DFT results

Ag1 O6 Pd1 Pt2 (Cmmm) was studied in r2SCAN, where its energy above the ground-state hull equals 0.0 meV per atom, its cohesive energy per atom equals 4.12 eV atom⁻¹, its DOS at EF equals 0.25 per eV per atom, its bare Sommerfeld coefficient equals 5.9 mJ/(mol K²), its crystal density equals 9.98 g/cm3 and its DFT+SOC formation energy equals -0.596 eV atom⁻¹.
Within r2SCAN+rVV10, Bi4 Sb1 Sr2 (Fmmm) is found to have an energy above the ground-state hull of 109 meV per atom, a cohesive energy per atom of 2.95 eV atom⁻¹, a DOS at EF of 0.52 per eV per atom, a bare Sommerfeld coefficient of 8.61 mJ/(mol K²), a crystal density of 7.92 g/cm3 and a DFT+SOC formation energy of -0.544 eV atom⁻¹.
Within r2SCAN, C1 Ge1 La3 (Pmc2_1) is found to have an energy above the ground-state hull of 90 meV per atom, a cohesive energy per atom of 5.16 eV atom⁻¹, a DOS at EF of 0.68 per eV per atom, a bare Sommerfeld coefficient of 8.00 mJ/(mol K²) and a crystal density of 6.18 g/cm3.
C1 N3 Ta2 V2 (Pm) was studied in PBEsol+DMFT, where its electronic specific heat coefficient Cel/T equals 12.800 mJ/(mol K²).
Within PET-OMAD-S (machine-learned potential), ikunolite (Bi4S3) (R-3m) is found to have a min. optical phonon freq. at Γ (imag. as negative) of 28.28 cm-1, an isotropically averaged linear thermal expansion coefficient (TEC) at 300 K of 9.118 ppm/°C, a Grüneisen coefficient at a temperature of 300 K of 0.726, a heat capacity at constant pressure (300 K) of 170.24 J/(mol K) and an entropy S at T = 298.15 K of 316.19 J/(mol K).
Within PBEsol+DMFT, SiCo3Ge2 (P6/mmm) is found to have an electronic specific heat coefficient Cel/T of 6.888 mJ/(mol K²).
glassy germanium-arsenic-tellurium-selenium (43 at.% Ge, 9 at.% As, 25 at.% Te and 23 at.% Se) was studied in r2SCAN+rVV10 (remark: a learned potential made the glass), where its phonon contribution to the entropy at 300 K equals 5.04 k_B per atom and its zero-point energy equals 24.7 meV per atom.
Within r2SCAN, sarcopside-type Mg3(PO4)2 is found to have a constant-volume heat capacity (Cv, 50 K) of 16 J/(mol K), a constant-volume heat capacity (Cv, 100 K) of 68 J/(mol K), a constant-volume heat capacity (Cv, 200 K) of 156 J/(mol K), a constant-volume heat capacity (Cv, 298 K) of 209 J/(mol K), a constant-volume heat capacity (Cv, 600 K) of 281 J/(mol K) and a constant-volume heat capacity (Cv, 1000 K) of 307 J/(mol K). Measurements on Mg3(PO4)2 (P21/c) find a heat capacity of 50.934 cal/(mol K) (298 K).